With r2SCAN meta-GGA, we obtain for Ca$_{2}$Zn [I4/mmm, no. 139] a unscreened plasma energy of free electrons of 4.68 eV, a least unscreened plasma energy over polarisations of 4.63 eV, a lowest plasmon of 9.71 eV, a plasmonic quality −ε1/ε2 at 633 nm of 1.9, a sunlight absorbed by an opaque piece of 29 % and a daylight through a 10 nm film of 58 %.
With r2SCAN meta-GGA, we obtain for AgIn$_{4}$Bi [C2/m, no. 12] a unscreened plasma energy of free electrons of 5.22 eV, a least unscreened plasma energy over polarisations of 4.21 eV, a lowest plasmon of 10.92 eV, a plasmonic quality −ε1/ε2 at 633 nm of 1.2, a sunlight absorbed by an opaque piece of 19 % and a daylight through a 10 nm film of 15 %.
Calculations on Y$_{8}$Sn$_{3}$SbTe$_{4}$ [R$\bar{3}$m, no. 166] with r2SCAN+rVV10 yield a unscreened plasma energy of free electrons of 2.72 eV, a least unscreened plasma energy over polarisations of 2.67 eV, a lowest plasmon of 14.97 eV, a sunlight absorbed by an opaque piece of 61 %, a daylight through a 10 nm film of 38 % and a width of hyperbolic range of 0.00 eV.
Calculations on ScCuGa2 [Cmcm] with r2SCAN meta-GGA yield a unscreened plasma energy of free electrons of 5.21 eV, a least unscreened plasma energy over polarisations of 2.96 eV, a lowest plasmon of 14.22 eV, a sunlight absorbed by an opaque piece of 40 %, a daylight through a 10 nm film of 25 % and a width of hyperbolic range of 0.00 eV.
Calculations on Y4AuPSe2 [P2/m] with r2SCAN meta-GGA yield a unscreened plasma energy of free electrons of 2.71 eV, a least unscreened plasma energy over polarisations of 2.40 eV, a lowest plasmon of 15.73 eV, a sunlight absorbed by an opaque piece of 57 %, a daylight through a 10 nm film of 57 % and a width of hyperbolic range of 0.00 eV.
With r2SCAN meta-GGA, we obtain for La$_{2}$Ir$_{5}$Si$_{4}$ [Fmmm, no. 69] a unscreened plasma energy of free electrons of 4.13 eV, a least unscreened plasma energy over polarisations of 2.54 eV, a lowest plasmon of 16.55 eV, a sunlight absorbed by an opaque piece of 47 %, a daylight through a 10 nm film of 33 % and a width of hyperbolic range of 0.44 eV.
Calculations on CaCu5-type SrCu$_{5}$ [P6/mmm, no. 191] with r2SCAN meta-GGA yield a unscreened plasma energy of free electrons of 5.82 eV, a least unscreened plasma energy over polarisations of 4.81 eV, a lowest plasmon of 7.15 eV, a plasmonic quality −ε1/ε2 at 633 nm of 0.82, a sunlight absorbed by an opaque piece of 29 % and a daylight through a 10 nm film of 39 %.
Calculations on SrBe13 [Fm-3c] with r2SCAN meta-GGA yield a unscreened plasma energy of free electrons of 2.93 eV, a lowest plasmon of 16.04 eV, a sunlight absorbed by an opaque piece of 45 %, a daylight through a 10 nm film of 25 % and a mean interband ε2 from 800 to 2500 nm of 29.
Calculations on CsCl-type LuHg [Pm$\bar{3}$m, no. 221] with r2SCAN meta-GGA yield a unscreened plasma energy of free electrons of 5.53 eV, a lowest plasmon of 12.85 eV, a sunlight absorbed by an opaque piece of 43 %, a daylight through a 10 nm film of 25 % and a mean interband ε2 from 800 to 2500 nm of 13.
With r2SCAN meta-GGA, we obtain for HfTiMoAu [P4mm] a unscreened plasma energy of free electrons of 4.55 eV, a least unscreened plasma energy over polarisations of 4.32 eV, a lowest plasmon of 13.13 eV, a sunlight absorbed by an opaque piece of 43 %, a daylight through a 10 nm film of 18 % and a width of hyperbolic range of 0.00 eV.
Calculations on ZrRu$_{6}$Al$_{5}$ [Immm, no. 71] with r2SCAN meta-GGA yield a unscreened plasma energy of free electrons of 4.40 eV, a least unscreened plasma energy over polarisations of 3.86 eV, a lowest plasmon of 22.19 eV, a sunlight absorbed by an opaque piece of 42 %, a daylight through a 10 nm film of 42 % and a width of hyperbolic range of 0.00 eV.
With r2SCAN meta-GGA, we obtain for RhZn$_{2}$Al$_{6}$ [P$\bar{6}$2m, no. 189] a unscreened plasma energy of free electrons of 6.26 eV, a least unscreened plasma energy over polarisations of 4.99 eV, a lowest plasmon of 16.82 eV, a plasmonic quality −ε1/ε2 at 633 nm of 0.12, a sunlight absorbed by an opaque piece of 30 % and a daylight through a 10 nm film of 9 %.
With r2SCAN meta-GGA, we obtain for LaRhGa11 [C2/m] a unscreened plasma energy of free electrons of 5.09 eV, a least unscreened plasma energy over polarisations of 3.99 eV, a lowest plasmon of 13.89 eV, a plasmonic quality −ε1/ε2 at 633 nm of 0.61, a sunlight absorbed by an opaque piece of 25 % and a daylight through a 10 nm film of 13 %.
Calculations on C15 ThIr$_{2}$ with r2SCAN meta-GGA yield a unscreened plasma energy of free electrons of 4.12 eV, a lowest plasmon of 14.41 eV, a sunlight absorbed by an opaque piece of 40 %, a daylight through a 10 nm film of 13 % and a mean interband ε2 from 800 to 2500 nm of 40.
With r2SCAN meta-GGA, we obtain for Ba$_{2}$Pd$_{2}$Cu [Immm, no. 71] a unscreened plasma energy of free electrons of 3.29 eV, a least unscreened plasma energy over polarisations of 2.23 eV, a lowest plasmon of 7.61 eV, a plasmonic quality −ε1/ε2 at 633 nm of 0.02, a sunlight absorbed by an opaque piece of 52 % and a daylight through a 10 nm film of 41 %.
Calculations on ScIr2Al [P4/mmm] with r2SCAN meta-GGA yield a unscreened plasma energy of free electrons of 3.62 eV, a least unscreened plasma energy over polarisations of 1.87 eV, a lowest plasmon of 18.23 eV, a sunlight absorbed by an opaque piece of 45 %, a daylight through a 10 nm film of 20 % and a width of hyperbolic range of 0.15 eV.